First-principles data

At the DD-RSH-CAM level, copper at an interstitial site (Cu(i)) in bixbyite indium oxide shows an ε(+3/+2) − Ev of 0.36 eV, an Ec − ε(+3/+2) of 3.33 eV, an ε(+2/+1) − Ev of 3.11 eV, an Ec − ε(+2/+1) of 0.59 eV, an ε(+1/0) − Ev of 3.67 eV and an Ec − ε(+1/0) of 0.03 eV.
According to DFT-HSE06, substitutional niobium on the molybdenum site (NbMo) in 3R-molybdenum sulfide selenide in R3m has an ε(0/−1) − Ev of 0.08 eV and an Ec − ε(0/−1) of 1.30 eV.
According to DFT-HSE06, a vacancy on the phosphorus sublattice (VP) in chalcopyrite Ga2AsP (remark: further charges may be stable) has an ε(+3/+1) − Ev of 0.07 eV, an Ec − ε(+3/+1) of 1.98 eV, an ε(+1/−1) − Ev of 0.91 eV, an Ec − ε(+1/−1) of 1.14 eV, an ε(−1/−3) − Ev of 1.93 eV and an Ec − ε(−1/−3) of 0.13 eV.
According to DFT-HSE06, calcium at an interstitial site (Ca(i)) in amorphous Si2N2O (⟨…⟩ over sites) (remark: this method failed its lab check in oxides; a learned potential made the glass; the carrier often lies away from the defect) has an ε(+2/+1) − Ev of 2.65 eV, an Ec − ε(+2/+1) of 2.04 eV, an ε(+1/0) − Ev of 2.81 eV, an Ec − ε(+1/0) of 1.88 eV, an ε(+2/0) − Ev of 2.73 eV and an Ec − ε(+2/0) of 1.96 eV.